Simulation summary

Ti3NSe (Cmcm), (110) surface, 9.2 Å film by r²SCAN => density of states within about 0.2 eV of the Fermi level 0.562 states/eV per atom
Pb3CdSe4 (Amm2), at 4 GPa by M08-SO => onset of strong absorption (10 per μm) 3.523 eV, reflectance at 589 nm 30.82 %, refractive index at 193 nm 1.929, extinction coefficient at 193 nm 3.163
La2RuAu (Amm2) by r²SCAN => field gradient's asymmetry (Ru) 0.99, quadrupole coupling size (Ru) 48.1 MHz, highest NQR line (Ru) 12.7 MHz
Ta2Pd3 (I4/mmm) by r²SCAN => calculated band gap with spin-orbit coupling 0.00 eV
Fm-3m LaTe(100) on Fm-3m MgO(100), fit 2 by r²SCAN+rVV10 (remark: this method failed a lab check: work of separation) => work of separation 0.409 J/m²
Pd4Pt2Bi (C2/m) by r²SCAN => plasma frequency 3.79 eV, rms Fermi velocity 3.12 ×10⁵ m/s, resistivity times mean free path 12.2 ×10⁻¹⁶ Ω m², lowest plasma frequency 3.43 eV, highest plasma frequency 4.03 eV, resistivity times mean free path along best axis 11.8 ×10⁻¹⁶ Ω m²
WMnFeGa (P4_222) by AM05 => formation energy -0.13 eV per atom
Pt3RhTe8 (R-3m) by r²SCAN+rVV10 => unscreened plasma energy of free electrons 2.51 eV, least unscreened plasma energy over polarisations 2.17 eV, lowest plasmon 18.56 eV, sunlight absorbed by an opaque piece 53 %, daylight through a 10 nm film 22 %, width of hyperbolic range 0.00 eV
Ag2HgSiS4 (I-42m), p-type conduction by r²SCAN with spin–orbit coupling (remark: The undoped crystal's own electrons and holes change the coefficient by 10 μV/K or more up to 10¹⁹ per cm³ at 900 K, and the second set's often at heavier doping and lower temperature too. Those values hang on the gap, and on giving electrons and holes the same relaxation time. r2SCAN usually makes a gap too narrow. HSE06 gives these bands a gap of 1.53 eV) => highest power factor over relaxation time (300 K) 9.8 ×10¹⁰ W/(m K² s), highest power factor over relaxation time (600 K) 25 ×10¹⁰ W/(m K² s), highest power factor over relaxation time (900 K) 38 ×10¹⁰ W/(m K² s)
MgPd2Sb (Fm-3m), (110) surface, 9.1 Å film by r²SCAN => work function 4.28 eV
NaBi2FeO6 (R3) by r²SCAN+U => distance to the next valence band of its spin 0.13 eV
glassy As28Sb32S40 (at.%) by r²SCAN+rVV10 (remark: a learned potential made the glass) => density 4.38 g/cm³